1. Sr2PdO3 [Immm, no. 71], conduction electrons: r2SCAN + spin-orbit coupling (remark: The undoped crystal's own electrons and holes change the coefficient by 10 μV/K or more up to 10¹⁹ per cm³ at 600 K and up to 10²⁰ at 900 K, and the second set's often at heavier doping and lower temperature too. Those values hang on the gap, and on giving electrons and holes the same relaxation time. r2SCAN usually makes a gap too narrow. HSE06 gives these bands a gap of 2.03 eV) peak relaxation-time-normalized power factor at 300 K 26 ×10¹⁰ W/(m K² s), peak relaxation-time-normalized power factor at 600 K 51 ×10¹⁰ W/(m K² s), peak relaxation-time-normalized power factor at 900 K 73 ×10¹⁰ W/(m K² s)
2. Ac6CrSi2S14 [P1, no. 1]: r2SCAN+rVV10 ΔHf -2.02 eV per atom
3. RbLi6TaO6 [R-3m]: r2SCAN main component Vzz of the EFG tensor at O 1.03 ×10²¹ V/m², O quadrupolar asymmetry parameter ηQ 0.60, O quadrupolar coupling magnitude 0.640 MHz, max. NQR freq. (O) 0.181 MHz
4. V2O5 [Pnma, no. 62], v_{O}, 4c position, (x, y, z) = (0.29, 0.25, 0.88): HSE06 (remark: further charges may be stable) double donor level (+/2+) above Ev 2.40 eV, double donor level (+/2+) below Ec 1.16 eV
5. NaTl3Mo2O8 [P-3m1, no. 164]: r2SCAN + spin-orbit coupling r²SCAN energy gap with spin-orbit interaction 3.48 eV
6. Sc3CoCu2 [P4/mmm, no. 123]: r2SCAN bulk modulus 97 GPa
7. Hf2Fe3Ge [R-3m]: r2SCAN average Hf Bader charge 1.32 e, average Fe Bader charge -0.57 e, average Ge Bader charge -0.93 e
8. Pd(111) bonded to β-gallia-type Al2O3(100): r2SCAN+rVV10 (remark: this method failed a lab check: a work of adhesion's change between two substrates) work of interfacial separation per unit area 0.80 J/m2, work of adhesion (capped at twice the metal surface energy) 0.80 J/m2, angle of contact 125 ° [measured: Pd on Al2O3: work of adhesion 0.477 J/m² (polycrystal, liquid metal)]
9. ZrNbGeS6 [P3m1, no. 156]: rVV10 ΔHf -1.03 eV per atom
10. CdSbI [P21/m]: r2SCAN+rVV10 distance to the convex hull 40 meV per atom, cohesive energy (E_coh) 2.21 eV per atom, density ρ 5.28 g/cm³, heat of formation with spin-orbit effects included -0.339 eV per atom
11. Cr2IrAu5 [I4/mmm, no. 139]: LDA (remark: doubtful: it includes the strain energy of another functional's geometry) ΔHf 0.25 eV per atom
12. KLa2Au4 [I4/mmm, no. 139]: r2SCAN theoretical band gap 0.00 eV